Simulation summary

Q: What does r2SCAN+rVV10 give for KAuSe2 [P4/mbm] (at 300 K)?
A: The median speed of heat-carrying phonons along the lowest-κ direction is 0.94 km/s and the median τ of heat-carrying phonons along the direction of lowest κ is 14 ps.

Task: estimate the DFT (r2SCAN) result for TiTa(PO4)3 [R3c] (at 300 K).
Answer: median v_g of heat-carrying phonons 2.4 km/s

Task: estimate the r2SCAN+rVV10 result for FeNbTe3 [P21/m] (at 300 K).
Answer: median group velocity of heat-carrying phonons along the direction of highest thermal conductivity 1.4 km/s and median τ of heat-carrying phonons along the κ_max direction 16 ps

Task: estimate the r2SCAN+rVV10 result for WMoTe3Se [P-6m2] (at 600 K).
Answer: median speed of heat-carrying phonons along the lowest-κ direction 1.3 km/s and median τ of heat-carrying phonons along the direction of lowest κ 76 ps

Task: estimate the DFT (r2SCAN) result for LaCrSe3 [Pnma] (at 300 K).
Answer: median group velocity of heat-carrying phonons along the direction of highest thermal conductivity 1.6 km/s and median τ of heat-carrying phonons along the κ_max direction 7.6 ps

Q: What does r2SCAN+U give for Zn2VO4 [C2/m] (at 300 K)?
A: The median group velocity of heat-carrying phonons along the direction of highest thermal conductivity is 2.8 km/s and the median τ of heat-carrying phonons along the κ_max direction is 1.4 ps.

Task: estimate the DFT (r2SCAN) result for Ta2Pt3S8 [Pbam] (at 300 K).
Answer: median speed of heat-carrying phonons along the lowest-κ direction 1.2 km/s and median τ of heat-carrying phonons along the direction of lowest κ 97 ps

Task: estimate the r2SCAN+rVV10 result for VW3Se8 [P-6m2] (at 600 K).
Answer: median group velocity of heat-carrying phonons along the direction of highest thermal conductivity 2.2 km/s and median τ of heat-carrying phonons along the κ_max direction 20 ps

Q: What does r2SCAN+rVV10 give for Au2InSbSe4 [P1] (at 300 K)?
A: The median speed of heat-carrying phonons along the lowest-κ direction is 0.76 km/s and the median τ of heat-carrying phonons along the direction of lowest κ is 9.0 ps.

Q: What does r2SCAN+rVV10 give for MgAl2Se2S2 [R-3m] (at 600 K)?
A: The median group velocity of heat-carrying phonons along the direction of highest thermal conductivity is 2.3 km/s and the median τ of heat-carrying phonons along the κ_max direction is 8.6 ps.

Q: What does DFT (r2SCAN) give for KZnB3O6 [P-1] (at 300 K)?
A: The median speed of heat-carrying phonons along the lowest-κ direction is 1.6 km/s.

Task: estimate the DFT (r2SCAN) result for La2Ti2O5Se2 [C2/m] (at 300 K).
Answer: median group velocity of heat-carrying phonons along the direction of highest thermal conductivity 2.2 km/s and median τ of heat-carrying phonons along the κ_max direction 4.3 ps